DFT results

Q: What does r²SCAN+rVV10 give for a W(110)/andalusite-structured Al2SiO5(101) stack?
A: The interfacial distance is 1.81 angstrom.

Q: What does HSE06 give for rhombohedral BaBiO3 in R-3, #148?
A: The calculated widest band gap in the vicinity of the Fermi level is 1.058 eV and the calculated energy separation between the highest filled and lowest empty states is 1.058 eV.

Q: What does HSEsol give for triclinic C28H12F4N4O2S2 in P-1, #2 (P = 1 GPa)?
A: The calculated energy band gap is 0.7 eV.

Q: What does HSE06 + spin-orbit coupling give for mobile holes (h⁺) in monoclinic MgBeS2 in Cm, #8?
A: The maximum S²σ/τ at 300 K is 9.6 ×10¹⁰ W/(m K² s), the maximum S²σ/τ at 600 K is 26 ×10¹⁰ W/(m K² s) and the maximum S²σ/τ at 900 K is 49 ×10¹⁰ W/(m K² s).

Q: What does r²SCAN+rVV10 give for C14H15N3O3 in P-1?
A: The V/N is 9 Å³ per atom.

Task: estimate the HSE06 + spin-orbit coupling result for mobile holes (h⁺) in beta-LiRhO2.
Answer: thermopower at 300 K for a doping level of 1e+18 cm⁻³ 791 μV K⁻¹, thermopower at 300 K for a doping level of 1e+19 cm⁻³ 593 μV K⁻¹, thermopower at 300 K for a doping level of 1e+20 cm⁻³ 395 μV K⁻¹ and thermopower at 300 K for a doping level of 1e+21 cm⁻³ 205 μV K⁻¹

Q: What does GFN1-xTB (tight binding) give for 3R-MoS2 in R3m (+3% uniaxial strain along [11-20], other dimensions held) (remark: doubtful: it relaxed to a cell whose proportions differ from the given one's by over 8%)?
A: The lowest zone-centre optic mode frequency (negative when imaginary) is 228.9 cm-1.

Q: What does BEEF-vdW give for a (110) slab of cubic MnCu2Ga in Fm-3m, #225 (t_film = 8.3 Å) (remark: doubtful: it includes the strain energy of another functional's geometry)?
A: The surface energy σ is 1.2 J/m^2.